rVV10 predicts that TaNbPt2Se6Te2 (P3m1) has a volume of 24.2 Å³ per atom.